Calculated properties

the chromium vanadium molybdenum oxide Cr2VMo2O12 [Pbcn] was studied in DFT-r2SCAN, where its volume of the conventional unit cell equals 1042 Å³ and its number of atoms in the cell equals 68.
zinc-blende HfC [F-43m] was studied in DFT-PBEsol, where its volume of the conventional unit cell (Z = 4) equals 124.6 Å³ and its volume per atom equals 15.58 Å³.
Within DFT-r2SCAN, Ta5Mn intermetallic [Cmmm] is found to have a volume of the conventional unit cell of 202.0 Å³, a number of formula units Z of 2 and a volume per atom of 16.83 Å³.
Within r2SCAN+D3(BJ), A7 Sb is found to have a volume of the conventional unit cell (hexagonal axes, 6 atoms) of 186.4 Å³ and a volume per atom of 31.07 Å³.
Within DFT-PBE, B1 NaBr is found to have a volume of the conventional unit cell of 220.0 Å³ and a number of formula units Z of 4.
Ga2 S1 Sb2 Se1 Te4 [Imm2] was studied in PET-OMat-S (machine-learned potential), where its volume of the conventional unit cell (20 atoms) equals 552.4 Å³.
the cesium lanthanum lead fluoride CsLaPbF6 [P321] was studied in PET-MAD-S 1.6 (machine-learned potential), where its volume of the conventional unit cell (Z = 2) equals 311.6 Å³ and its volume per atom equals 17.31 Å³.
Within r2SCAN+rVV10, the bismuth platinum titanium oxide BiPtTiO6 [P312] is found to have a volume of the conventional unit cell (Z = 1) of 104.5 Å³ and a volume per atom of 11.61 Å³.
Within EAM (force field), face-centered cubic Au is found to have a volume of the conventional unit cell (4 atoms) of 67.36 Å³.
Within r2SCAN+U, Ca1 Fe1 Nb1 O6 Sr1 [F-43m] is found to have a volume of the conventional unit cell of 494.8 Å³ and a number of formula units Z of 4.
CaLaAuNi intermetallic [Amm2] was studied in PET-OMat-S (machine-learned potential), where its volume of the conventional unit cell equals 199.0 Å³ and its number of formula units Z equals 2.
FeAlSn intermetallic [I4mm] was studied in MS1, where its volume of the conventional unit cell (6 atoms) equals 92.75 Å³.
AgCuIn2 intermetallic [Pmmm] was studied in DFT-PBEsol, where its volume of the conventional unit cell equals 73.37 Å³ and its number of formula units Z equals 1.
HfAlSi [Fdd2] was studied in DFT-r2SCAN, where its volume of the conventional unit cell (Z = 8) equals 412.6 Å³.
Within DFT-r2SCAN, La2YAg3 [P4/mmm] is found to have a volume of the conventional unit cell (Z = 1) of 158.3 Å³.
Within r2SCAN+rVV10, the magnesium zirconium oxide MgZrO3 [R3c] is found to have a volume of the conventional unit cell (hexagonal axes, 30 atoms) of 342.3 Å³ and a volume per atom of 11.41 Å³.
SrRh2Zn intermetallic [R-3m] was studied in DFT-HSE06, where its volume of the conventional unit cell (hexagonal axes) equals 266.2 Å³ and its number of formula units Z equals 3.
Within DFT-r2SCAN, the praseodymium indium oxide PrInO3 [P63cm] is found to have a volume of the conventional unit cell (Z = 6) of 461.1 Å³ and a volume per atom of 15.37 Å³.
Within PET-OMat-S (machine-learned potential), La2AgPt5Al4 intermetallic [Cmmm] is found to have a volume of the conventional unit cell of 450.9 Å³, a number of formula units Z of 2 and a volume per atom of 18.79 Å³.
Within PET-OMAD-S (machine-learned potential), Cd1 Na1 S4 Sn1 Tl1 [I-4] is found to have a volume of the conventional unit cell of 418.2 Å³ and a number of atoms in the cell of 16.
Within DFT-PBEsol, P2 Se6 Sn2 [P21/c] is found to have a volume of the conventional unit cell of 492.0 Å³ and a number of atoms in the cell of 20.
ordered CoGe0.5Si0.5 [P4/mmm] was studied in MACE-MPA-0 (machine-learned potential), where its volume of the conventional unit cell (4 atoms) equals 45.24 Å³.
Within DFT-PBEsol, ordered Hf1.5Ti0.5Rh [P4/mmm] is found to have a volume of the conventional unit cell (6 atoms) of 104.9 Å³.
the barium aluminum silicide Ba2Al3Si2 [C2/m] was studied in DFT-r2SCAN, where its volume of the conventional unit cell equals 373.7 Å³ and its number of formula units Z equals 2.